Simulation summary

Within r²SCAN, monoclinic Si2 Zn1 Zr2 (space group C2/m, monoclinic) is found to have a 4d-projected local density of states at the Fermi level per eV per zirconium atom of 0.48, a 3d-projected local density of states at the Fermi level per eV per zinc atom of 0.010 and a 3p-projected local density of states at the Fermi level per eV per silicon atom of 0.065. CaMg2Zn (space group Cmcm) was studied in r²SCAN, where its 3d-projected local density of states at the Fermi level per eV per calcium atom equals 0.75 and its 3d-projected local density of states at the Fermi level per eV per zinc atom equals 0.004. Within r²SCAN, beta-Pd2As is found to have a 4d-projected local density of states at the Fermi level per eV per palladium atom of 0.40, a 4s-projected local density of states at the Fermi level per eV per arsenic atom of 0.13 and a 4p-projected local density of states at the Fermi level per eV per arsenic atom of 0.54. Within r2SCAN+rVV10, rhombohedral Ce3 Cs4 Na1 Se8 (space group R-3m, rhombohedral) is found to have a 5d-projected local density of states at the Fermi level per eV per cerium atom of 0.005, a 4f-projected local density of states at the Fermi level per eV per cerium atom of 4.92 and a 4p-projected local density of states at the Fermi level per eV per selenium atom of 0.005. Within r²SCAN, CrPd5Se (space group P4/mmm) is found to have a 3d-projected local density of states at the Fermi level per eV per chromium atom of 1.84, a 4d-projected local density of states at the Fermi level per eV per palladium atom of 0.53 and a 4p-projected local density of states at the Fermi level per eV per selenium atom of 0.57. Within r²SCAN, MnNiP2 (space group Pmc21) is found to have a 3d-projected local density of states at the Fermi level per eV per manganese atom of 0.66, a 3d-projected local density of states at the Fermi level per eV per nickel atom of 0.30 and a 3p-projected local density of states at the Fermi level per eV per phosphorus atom of 0.15. NdPtSn (space group P-62m) was studied in r²SCAN, where its 5d-projected local density of states at the Fermi level per eV per neodymium atom equals 0.38, its 5d-projected local density of states at the Fermi level per eV per platinum atom equals 0.14, its 5s-projected local density of states at the Fermi level per eV per tin atom equals 0.029 and its 5p-projected local density of states at the Fermi level per eV per tin atom equals 0.16. orthorhombic Fe2 Pd2 Pt1 Rh1 (space group Pmc2_1, orthorhombic) was studied in r²SCAN, where its 3d-projected local density of states at the Fermi level per eV per iron atom equals 0.52, its 4d-projected local density of states at the Fermi level per eV per rhodium atom equals 0.48, its 4d-projected local density of states at the Fermi level per eV per palladium atom equals 0.27 and its 5d-projected local density of states at the Fermi level per eV per platinum atom equals 0.22. Within r²SCAN, cubic Cu1 Pd2 Sb1 (space group Fm-3m, cubic) is found to have a 4d-projected local density of states at the Fermi level per eV per palladium atom of 0.35, a 3d-projected local density of states at the Fermi level per eV per copper atom of 0.15, a 5s-projected local density of states at the Fermi level per eV per antimony atom of 0.31 and a 5p-projected local density of states at the Fermi level per eV per antimony atom of 0.51. rhombohedral Mn2 Ni7 Y3 (space group R-3m, rhombohedral) was studied in r²SCAN, where its 4d-projected local density of states at the Fermi level per eV per yttrium atom equals 0.46, its 3d-projected local density of states at the Fermi level per eV per manganese atom equals 0.37 and its 3d-projected local density of states at the Fermi level per eV per nickel atom equals 0.41. Within r²SCAN, Ti4TaIr5 (space group P4/mmm) is found to have a 3d-projected local density of states at the Fermi level per eV per titanium atom of 1.09, a 5d-projected local density of states at the Fermi level per eV per tantalum atom of 0.60 and a 5d-projected local density of states at the Fermi level per eV per iridium atom of 0.32. Within r²SCAN, NbZnGaAl (space group I-4m2) is found to have a 4d-projected local density of states at the Fermi level per eV per niobium atom of 0.89, a 3d-projected local density of states at the Fermi level per eV per zinc atom of 0.018, a 4s-projected local density of states at the Fermi level per eV per gallium atom of 0.014, a 4p-projected local density of states at the Fermi level per eV per gallium atom of 0.055 and a 3p-projected local density of states at the Fermi level per eV per aluminum atom of 0.27. tetragonal Ga5 Mg1 Pd1 (space group P4/mmm, tetragonal) was studied in r²SCAN, where its 4d-projected local density of states at the Fermi level per eV per palladium atom equals 0.19, its 4s-projected local density of states at the Fermi level per eV per gallium atom equals 0.12 and its 4p-projected local density of states at the Fermi level per eV per gallium atom equals 0.24. orthorhombic Bi2 Co2 Y7 (space group Imm2, orthorhombic) was studied in r²SCAN, where its 4d-projected local density of states at the Fermi level per eV per yttrium atom equals 0.67, its 3d-projected local density of states at the Fermi level per eV per cobalt atom equals 0.25, its 6s-projected local density of states at the Fermi level per eV per bismuth atom equals 0.012 and its 6p-projected local density of states at the Fermi level per eV per bismuth atom equals 0.41. Within r²SCAN, Tb3Rh4Ge13 (space group Pm-3n) is found to have a 5d-projected local density of states at the Fermi level per eV per terbium atom of 0.27, a 4d-projected local density of states at the Fermi level per eV per rhodium atom of 0.19, a 4s-projected local density of states at the Fermi level per eV per germanium atom of 0.039 and a 4p-projected local density of states at the Fermi level per eV per germanium atom of 0.23. monoclinic Ba1 In1 Mg1 (space group C2/m, monoclinic) was studied in r²SCAN, where its 5d-projected local density of states at the Fermi level per eV per barium atom equals 0.97, its 5s-projected local density of states at the Fermi level per eV per indium atom equals 0.037 and its 5p-projected local density of states at the Fermi level per eV per indium atom equals 1.05. orthorhombic Co6 Mn6 Y1 (space group Immm, orthorhombic) was studied in r²SCAN, where its 4d-projected local density of states at the Fermi level per eV per yttrium atom equals 0.64, its 3d-projected local density of states at the Fermi level per eV per manganese atom equals 0.44 and its 3d-projected local density of states at the Fermi level per eV per cobalt atom equals 0.63. Within r²SCAN, tetragonal As1 Ba1 Cu1 F1 (space group P4/nmm, tetragonal) is found to have a 5d-projected local density of states at the Fermi level per eV per barium atom of 0.13, a 3d-projected local density of states at the Fermi level per eV per copper atom of 0.30, a 4s-projected local density of states at the Fermi level per eV per arsenic atom of 0.013, a 4p-projected local density of states at the Fermi level per eV per arsenic atom of 0.84 and a 2p-projected local density of states at the Fermi level per eV per fluorine atom of 0.010. Within r²SCAN, hexagonal Al3 Ru1 Si2 Zr3 (space group P-62m, hexagonal) is found to have a 4d-projected local density of states at the Fermi level per eV per zirconium atom of 1.04, a 4d-projected local density of states at the Fermi level per eV per ruthenium atom of 0.54, a 3p-projected local density of states at the Fermi level per eV per aluminum atom of 0.17 and a 3p-projected local density of states at the Fermi level per eV per silicon atom of 0.10. Within r²SCAN, orthorhombic Al1 Ni2 (space group Pnma, orthorhombic) is found to have a 3d-projected local density of states at the Fermi level per eV per nickel atom of 0.65 and a 3p-projected local density of states at the Fermi level per eV per aluminum atom of 0.23. PdZn11In (space group C2/m) was studied in r²SCAN, where its 4d-projected local density of states at the Fermi level per eV per palladium atom equals 0.16, its 3d-projected local density of states at the Fermi level per eV per zinc atom equals 0.007, its 5s-projected local density of states at the Fermi level per eV per indium atom equals 0.19 and its 5p-projected local density of states at the Fermi level per eV per indium atom equals 0.25. Within r²SCAN, tetragonal Ag2 Ba1 La1 (space group P4/mmm, tetragonal) is found to have a 5d-projected local density of states at the Fermi level per eV per barium atom of 1.33, a 5d-projected local density of states at the Fermi level per eV per lanthanum atom of 1.43, a 4f-projected local density of states at the Fermi level per eV per lanthanum atom of 0.19 and a 4d-projected local density of states at the Fermi level per eV per silver atom of 0.066. tetragonal Hf5 In4 Ti1 (space group P4/mmm, tetragonal) was studied in r²SCAN, where its 5d-projected local density of states at the Fermi level per eV per hafnium atom equals 0.99, its 3d-projected local density of states at the Fermi level per eV per titanium atom equals 0.97, its 5s-projected local density of states at the Fermi level per eV per indium atom equals 0.031 and its 5p-projected local density of states at the Fermi level per eV per indium atom equals 0.22. Within r²SCAN, tetragonal Hf2 Mo1 Pd1 (space group P4/mmm, tetragonal) is found to have a 5d-projected local density of states at the Fermi level per eV per hafnium atom of 0.47, a 4d-projected local density of states at the Fermi level per eV per molybdenum atom of 1.00 and a 4d-projected local density of states at the Fermi level per eV per palladium atom of 0.14. monoclinic Fe1 Mg1 N4 W2 (space group P2_1/m, monoclinic) was studied in r²SCAN, where its 3d-projected local density of states at the Fermi level per eV per iron atom equals 0.39, its 5d-projected local density of states at the Fermi level per eV per tungsten atom equals 0.071 and its 2p-projected local density of states at the Fermi level per eV per nitrogen atom equals 0.028. cubic Li1 Pb1 Pd2 (space group Fm-3m, cubic) was studied in r²SCAN, where its 4d-projected local density of states at the Fermi level per eV per palladium atom equals 0.31, its 6s-projected local density of states at the Fermi level per eV per lead atom equals 0.086 and its 6p-projected local density of states at the Fermi level per eV per lead atom equals 0.62. Within r²SCAN, hexagonal Ba1 Cu1 Ni1 Si1 (space group P-6m2, hexagonal) is found to have a 5d-projected local density of states at the Fermi level per eV per barium atom of 0.57, a 3d-projected local density of states at the Fermi level per eV per nickel atom of 0.71, a 3d-projected local density of states at the Fermi level per eV per copper atom of 0.13 and a 3p-projected local density of states at the Fermi level per eV per silicon atom of 0.49. Within r²SCAN, tetragonal Ca1 Ge1 Pt3 (space group P4mm, tetragonal) is found to have a 3d-projected local density of states at the Fermi level per eV per calcium atom of 0.13, a 5d-projected local density of states at the Fermi level per eV per platinum atom of 0.16, a 4s-projected local density of states at the Fermi level per eV per germanium atom of 0.041 and a 4p-projected local density of states at the Fermi level per eV per germanium atom of 0.20. Within r²SCAN, MnCu4Zn (space group C2/m) is found to have a 3d-projected local density of states at the Fermi level per eV per manganese atom of 0.39, a 3d-projected local density of states at the Fermi level per eV per copper atom of 0.070 and a 3d-projected local density of states at the Fermi level per eV per zinc atom of 0.007. Within r²SCAN, monoclinic Ge2 Pd8 S1 (space group C2/m, monoclinic) is found to have a 4d-projected local density of states at the Fermi level per eV per palladium atom of 0.27, a 4s-projected local density of states at the Fermi level per eV per germanium atom of 0.056, a 4p-projected local density of states at the Fermi level per eV per germanium atom of 0.31 and a 3p-projected local density of states at the Fermi level per eV per sulfur atom of 0.45. Within r²SCAN, Sc5Zr (space group Cm) is found to have a 3d-projected local density of states at the Fermi level per eV per scandium atom of 0.73 and a 4d-projected local density of states at the Fermi level per eV per zirconium atom of 0.90. Y2Ni4Zn5 (space group Fmmm) was studied in r²SCAN, where its 4d-projected local density of states at the Fermi level per eV per yttrium atom equals 0.90, its 3d-projected local density of states at the Fermi level per eV per nickel atom equals 0.42 and its 3d-projected local density of states at the Fermi level per eV per zinc atom equals 0.013.